[r2SCAN] Ba₃Sn₂ (space group P4₃2₁2, No. 96): bulk elastic modulus = 28 GPa
[r2SCAN with HSE06 band edges] SrLaGaO₄ (space group I4mm, No. 107), strontium-on-lanthanum antisite defect (Sr_La): number of unpaired electrons (q = +1) = 0.00, number of unpaired electrons (q = 0) = 1, number of unpaired electrons (q = -1) = 0.00
[r2SCAN+rVV10] C₁₂H₁₃NO₅ (space group P-1, No. 2): electric field gradient Vzz at N = -3.01 ×10²¹ V/m², EFG asymmetry (N) = 0.95, size of the N NMR quadrupolar coupling CQ = 1.49 MHz, highest pure quadrupole resonance frequency of nitrogen = 1.47 MHz
[r2SCAN+U] SrRhPuO6 (space group P-31c): magnetization M = 0.00 μB per atom
[r2SCAN+rVV10] InP (110) [F-43m]/CuBr (110) [F-43m] (remark: not checked against measurements): valence band offset of InP with respect to CuBr = -0.51 eV, conduction band offset of InP with respect to CuBr = -0.33 eV
[r2SCAN] Ta4Nb3Mo2 (space group P-1): average QTAIM charge of Ta = 0.11 e, average QTAIM charge of Nb = 0.24 e, average QTAIM charge of Mo = -0.58 e
[PBEsol] WRu₆Si₅ (space group Cmmm, No. 65): elastic-constant Debye temperature TD = 431.9 K
[r2SCAN+rVV10 with HSE06 band edges] AgAlSiSe₄ (space group I-4, No. 82), silicon vacancy (V_Si) (remark: further charges may be stable): number of unpaired electrons (q = +2) = 0.00, number of unpaired electrons (q = +1) = 1, number of unpaired electrons (q = 0) = 0.00, number of unpaired electrons (q = -1) = 1, number of unpaired electrons (q = -2) = 2, number of unpaired electrons (q = -3) = 1
[EAM (force field)] hcp Mg (space group P6₃/mmc, No. 194), biaxially strained by +1% in the (0001) plane: total energy per atom referenced to zero strain = 1.271 meV/atom, average in-plane stress (tensile positive) = 0.888 GPa
[r2SCAN] BaRu₄P₁₂ (space group Im-3, No. 204): energy of the highest-frequency phonon mode = 56 meV
[r2SCAN with HSE06 band edges] In₃GaO₆ (space group R-3, No. 148), interstitial hydrogen atom (Hᵢ): donor level (+/0) above Ev = 2.97 eV, donor level (+/0) below Ec = 0.02 eV
[r2SCAN] ZrSi₂ (space group Cmcm, No. 63), at 300 kelvin: size of cubic forces relative to harmonic forces in per cent for classical thermal motion = 14, four-phonon scattering as a percentage of all scattering of heat-carrying phonons = 7, percentage of κ_lat carried by phonon coherences = 1
[r2SCAN] KClO3 phase II (space group R3m): closest Cl–O contact distance = 1.50 Å, closest K–O contact distance = 2.86 Å
[r2SCAN] ErCo₅P₃ (space group Pnma, No. 62): Er-5d N(EF) per eV per Er atom = 0.26, Co-3d N(EF) per eV per Co atom = 0.52, P-3p N(EF) per eV per P atom = 0.13
[PBEsol] Sr₂MgBN₃ (space group P4/mmm, No. 123): atomic volume = 15.5 Å³/atom
[r2SCAN+rVV10] TiTa₂C (space group Cmmm, No. 65): E_f = -0.40 eV per atom
[HSE06] Ba6SbSe2I3 (space group C2/m): computed band gap with SOC = 0.00 eV
[r2SCAN+U+rVV10 shifted to the HSE06 gap] KTiSn₂Cl₈ (space group P2/m, No. 10): refractive index in the long-wavelength limit = 1.97, optical permittivity ε_opt = 3.87, n(589 nm) = 2.05, birefringence in the long-wavelength limit = 0.041, double refraction for 589 nm light = 0.065, direct optical absorption onset E_onset at 1 μm⁻¹ = 2.77 eV
[r2SCAN] FeNi₃Pt (space group P-1, No. 2): volume dependence of the magnetic moment, ∂ln m/∂ln V = 0.57, K = 214 GPa
[r2SCAN+SOC] RbTlPbF₆ (space group P312, No. 149): Eg (r2SCAN+SOC) = 3.57 eV
[r2SCAN+rVV10 with HSE06 band edges] YMgAlSe₄ (space group Imma, No. 74), aluminum vacancy (V_Al), growth conditions most conducive to defect formation (remark: further charges may be stable): defect formation energy at mid-gap = 2.40 eV
[r2SCAN] Pt₁₅CdSi₂₄ (space group P3m1, No. 156): mass density = 9.54 g/cm3, formation energy with respect to competing phases = 69 meV/atom, cohesive energy Ec = 5.41 eV per atom, density of states at the Fermi energy = 0.25 per eV per atom
[r2SCAN+DMFT at 600 K with a fixed double counting] Mn₇OsIr₂Ga₂ (space group I-4m2, No. 119), double counting: fixed, kelvin: 600: minimum of the magnetic-ion character at the VBM and at the CBM (DMFT, 0 if gapless or if the gap is set by a wide band) = 0.00 %
[r2SCAN+U] SrAg₂CrF₈ (space group P2/m, No. 10): ħω_p = 0.38 eV, √⟨v_F²⟩ = 1.05 ×10⁵ m/s, ρ0 × λ = 393 ×10⁻¹⁶ Ω m², lowest Drude plasma frequency = 0.14 eV, largest principal plasma frequency = 0.58 eV, ρ0λ along the best axis = 183 ×10⁻¹⁶ Ω m²